Calculated properties

According to r2SCAN meta-GGA, the Bi 4f core level of Bi2MgHfO6 (space group P21/c) (reference: bismuth, in space group 166) has an electron binding energy with the valence band edge Ev taken as zero of 157.35 eV, a core-level ΔEb of 0.35 eV, a ΔBE (initial-state contribution) of -0.85 eV and a screening contribution to the core-level shift of 1.20 eV. At the HSE06 hybrid DFT level, the Zr 3d5/2 core level of monoclinic ZrO2 (space group P21/c) shows an electron binding energy with the valence band edge Ev taken as zero of 178.05 eV. At the r2SCAN meta-GGA level, the Se 3d core level of CuGa3P2Se2 (space group P-4m2) (reference: 2H-NbSe2, in space group 194) shows an electron binding energy with the valence band edge Ev taken as zero of 54.53 eV, a core-level ΔEb of 1.43 eV, a ΔBE (initial-state contribution) of 0.83 eV and a screening contribution to the core-level shift of 0.60 eV. According to r2SCAN meta-GGA, the Sb 3d core level of Sb₈Se₃S₉ (space group P1̄, no. 2) (reference: antimony, in space group 166) has an electron binding energy with the valence band edge Ev taken as zero of 528.56 eV, a core-level ΔEb of 0.36 eV, a ΔBE (initial-state contribution) of -0.34 eV and a screening contribution to the core-level shift of 0.70 eV. According to r2SCAN meta-GGA, the Se 3d core level of Zn4SeS3 (space group P-43m) (reference: 2H-NbSe2, in space group 194) has an electron binding energy with the valence band edge Ev taken as zero of 53.26 eV, a core-level ΔEb of 0.16 eV, a ΔBE (initial-state contribution) of -0.75 eV and a screening contribution to the core-level shift of 0.91 eV. At the r²SCAN+U level, the Na 1s core level of NaCaVF₆ (space group P4₂nm, no. 102) shows an electron binding energy with the valence band edge Ev taken as zero of 1070.59 eV. At the r2SCAN meta-GGA level, the Ge 3d core level of Ag₂CdGeS₄ (space group Pmn2₁, no. 31) (reference: germanium, in space group 227) shows an electron binding energy with the valence band edge Ev taken as zero of 30.14 eV, a core-level ΔEb of 0.78 eV, a ΔBE (initial-state contribution) of 0.45 eV and a screening contribution to the core-level shift of 0.33 eV. According to r2SCAN meta-GGA, the Sn 3d core level of ilmenite-type zinc tin trioxide (space group R3̄, no. 148) (reference: white tin, in space group 141) has an electron binding energy with the valence band edge Ev taken as zero of 484.37 eV, a core-level ΔEb of -0.53 eV, a ΔBE (initial-state contribution) of -2.28 eV and a screening contribution to the core-level shift of 1.75 eV. According to r2SCAN meta-GGA, the O 1s core level of S-FAP (space group P6₃/m, no. 176) (reference: IrO2, in space group 136) has an electron binding energy with the valence band edge Ev taken as zero of 528.93 eV, a core-level ΔEb of -1.07 eV, a ΔBE (initial-state contribution) of -3.87 eV and a screening contribution to the core-level shift of 2.80 eV.